Q: What does r2SCAN + spin-orbit coupling give for C14H13Cl2NO4 in P-1?
A: The valence-band spin-splitting energy is 0.00 meV, the valence-band spin-splitting coefficient α is 0.00 eV Å, the SOC-induced conduction-band spin splitting is 0.00 meV and the spin-splitting coefficient α_CB is 0.00 eV Å.

Task: estimate the r2SCAN+rVV10 result for Ba3InN in C2/m (remark: metallic, and in good metals electrons carry most of the heat).
Answer: B/G 2.63, v_l 2.51 km s⁻¹, S-wave velocity V_S 1.26 km s⁻¹, Debye velocity 1.41 km s⁻¹, θ_D 128 K and amorphous limit of the lattice thermal conductivity 0.26 W/m-K

Task: estimate the DFT-r2SCAN result for Al2CuAgTe4 in I-4.
Answer: net magnetic moment μ 0.0 Bohr magnetons per atom

Task: estimate the r2SCAN+rVV10 result for monoclinic InTaO4(010) covered by cubic CaTe(100).
Answer: ideal work of separation 0.753 J m-2, smallest cross-interface atomic separation 2.38 Å and interface dipole 0.0302 eV

Q: What does DFT-r2SCAN give for Hf2Ni2Cu3 in C2/m?
A: The real part of the dielectric function at 633 nm is -1.3 and the imaginary permittivity ε″ at 633 nm is 18.

Task: estimate the HSE06 + spin-orbit coupling result for valence-band holes in La3SbS6 in Cmc2_1.
Answer: thermopower at 600 K for a doping level of 1e+18 cm⁻³ 718 μV/K, thermopower at 600 K for a doping level of 1e+19 cm⁻³ 520 μV/K, thermopower at 600 K for a doping level of 1e+20 cm⁻³ 320 μV/K and thermopower at 600 K for a doping level of 1e+21 cm⁻³ 113 μV/K

Q: What does DFT-r2SCAN give for AlPd4Sc2La in R-3m?
A: The C11 is 149 GPa, the C12 is 75.7 GPa, the C13 is 68.4 GPa, the C33 is 83.1 GPa, the C44 is 31.7 GPa and the C14 is 2.4 GPa.

Task: estimate the r2SCAN+rVV10 result for hexagonal InGaO3(10-10) covered by cubic NbC(100).
Answer: smallest cross-interface atomic separation 2.24 Å and interface dipole -0.61 eV

Q: What does r2SCAN+rVV10 give for K2TiI2Cl4 in I4/mmm?
A: The hole effective mass in the ab plane is 2.3 m0 and the m_h* (∥ c) is 0.76 m0.

Q: What does the RPA on the rivals' mixture (on r2SCAN's orbitals) give for Mo6Ga2N9 in P-62m?
A: The energy above the mixture of competing phases (RPA) is 195 meV/atom.

Task: estimate the PET-OMat-S (machine-learned potential) result for LuSi2NbO8 in I-4m2.
Answer: lowest zone-center optical phonon frequency (negative if imaginary) 129.7 1/cm, lattice thermal conductivity at room temperature, averaged over x, y and z 11.80 W/m-K, in-plane (⊥ c) lattice thermal conductivity at room temperature 11.11 W/m-K, c-axis component of the lattice thermal conductivity tensor at room temperature 13.17 W/m-K and mean κ_lat of the monoisotopic crystal at room temperature 11.82 W/m-K

Q: What does r2SCAN + spin-orbit coupling give for AlScSr2Se5 in Cmc2_1?
A: The Seebeck coefficient S of the undoped material at 900 K is -411 μV/K.

Q: What does r2SCAN+rVV10 give for C7H4ClFO in P2_1/c?
A: The E_above_hull is 266 meV/atom, the atomisation energy per atom is 5.20 eV/atom and the density is 1.68 g/cm^3.

Task: estimate the DFT-r2SCAN result for Pd2Y5Te in I4/mcm.
Answer: palladium electric field gradient (V_zz) -2.28 ×10²¹ V/m², electric field gradient asymmetry η at the palladium nucleus 0.40, Pd NQCC (absolute value) 36.3 MHz, highest NQR transition frequency for Pd 10.6 MHz, tellurium electric field gradient (V_zz) 2.51 ×10²¹ V/m² and electric field gradient asymmetry η at the tellurium nucleus 0.00

Task: estimate the DFT-PBEsol result for Pd4HfLu3 in Cm.
Answer: lowest zone-center optical phonon frequency (negative if imaginary) 24.58 1/cm

Task: estimate the r2SCAN+rVV10 result for amorphous Al0.52B0.39Si0.09O0.72N0.55 (remark: a learned potential made the glass).
Answer: density 2.756 g/cm^3, Young modulus 143.485 GPa, average cation coordination number 3.826, average distance between bonded atoms 1.710 Å and per-atom formation energy -2.081 eV/atom